Simulation summary

| Formula | Symmetry | Case | Method | Result |
|---|---|---|---|---|
| Au2Cl2CsF4Rb | Cm, no. 8 | - | PBEsol | lowest optical phonon at the zone centre (negative if imaginary) 30.16 cm⁻¹ |
| Cd4SSe4Zn | R3m, no. 160 | - | r2SCAN | lowest optical phonon at the zone centre (negative if imaginary) 24.97 cm⁻¹ |
| AgAs2Ba2Li | P-6m2, no. 187 | - | N12 | lowest optical phonon at the zone centre (negative if imaginary) 61.29 cm⁻¹ |
| tetragonal CHN | - | at 1.5 GPa | HSE06+D3 | lowest optical phonon at the zone centre (negative if imaginary) 240.8 cm⁻¹ |
| Hf4Mg3Zr2 | P-1, no. 2 | at 4 GPa | r2SCAN | lowest optical phonon at the zone centre (negative if imaginary) 82.32 cm⁻¹ |
| AsCrS4 | C2/m, no. 12 | - | r²SCAN+rVV10 | lowest optical phonon at the zone centre (negative if imaginary) 124.8 cm⁻¹ |
| La6IrO12 | R-3 | +2.4% uniaxial strain along [0001], other dimensions held | PBEsol | lowest optical phonon at the zone centre (negative if imaginary) 81.88 cm⁻¹ |
| Y2Ru3Pt | R-3m | - | PBEsol | lowest optical phonon at the zone centre (negative if imaginary) 91.60 cm⁻¹ |
| MgNb2S4 | Pnnm, no. 58 | - | MACE-MPA-0 (machine-learned potential) | lowest optical phonon at the zone centre (negative if imaginary) 58.19 cm⁻¹ |
| MgY3O | Pm-3m | - | r2SCAN | lowest optical phonon at the zone centre (negative if imaginary) 130.6 cm⁻¹ |
| AlBGaP3 | P3m1, no. 156 | at 4 GPa | PBEsol | lowest optical phonon at the zone centre (negative if imaginary) 75.20 cm⁻¹; mean lattice thermal conductivity at 300 K 33.38 W/(m K); lattice thermal conductivity across the c axis at 300 K 38.16 W/(m K); lattice thermal conductivity along the c axis at 300 K 23.80 W/(m K); mean lattice thermal conductivity at 300 K with a single isotope of each element 34.51 W/(m K) |
| InSbO2 | P63/mmc | - | SevenNet-0 (machine-learned potential) | lowest optical phonon at the zone centre (negative if imaginary) -101.2 cm⁻¹ |
| Ga3TiV2 | Cmmm, no. 65 | +2.4% uniaxial strain along [010], other dimensions held | PBEsol | lowest optical phonon at the zone centre (negative if imaginary) 164.9 cm⁻¹ |
| CaSbO3 | R-3 | - | SevenNet-l3i5+D3(BJ) (machine-learned potential) | lowest optical phonon at the zone centre (negative if imaginary) 124.7 cm⁻¹ |
| Co5Ni | P2/m, no. 10 | - | PBEsol | lowest optical phonon at the zone centre (negative if imaginary) 129.1 cm⁻¹ |
| IrZr2 | I4/mcm, no. 140 | +4.5% shear strain between [100] and [001] | HSE06 | lowest optical phonon at the zone centre (negative if imaginary) 86.29 cm⁻¹ |
| AuC2Cr4Ga | P-6m2, no. 187 | - | PBEsol | lowest optical phonon at the zone centre (negative if imaginary) 61.66 cm⁻¹ |
| HP-LaPdSn | - | +4.5% uniaxial strain along [11-20], other dimensions held | r2SCAN | lowest optical phonon at the zone centre (negative if imaginary) 59.63 cm⁻¹ |
| PtSnO | P3m1 | - | r²SCAN+rVV10 | lowest optical phonon at the zone centre (negative if imaginary) 120.2 cm⁻¹ |
| K2CaIBr3 | Cm | +1% uniaxial strain along [010] | r2SCAN | lowest optical phonon at the zone centre (negative if imaginary) 41.79 cm⁻¹; mean electronic relative permittivity 2.882; long-wavelength refractive index (mean over directions) 1.698 |
| AuCuSn | I4/mmm, no. 139 | +1% biaxial strain in the (001) plane | PBEsol | lowest optical phonon at the zone centre (negative if imaginary) 31.39 cm⁻¹ |
| AsGa4In3P6 | R3m, no. 160 | -3% biaxial strain in the (0001) plane | HSE06 | lowest optical phonon at the zone centre (negative if imaginary) 35.53 cm⁻¹ |
| MoNiRu2 | P4/mmm, no. 123 | - | MACE-MPA-0 (machine-learned potential) | lowest optical phonon at the zone centre (negative if imaginary) 92.87 cm⁻¹ |
| InNSr | P4/nmm, no. 129 | - | LDA | lowest optical phonon at the zone centre (negative if imaginary) 91.96 cm⁻¹ |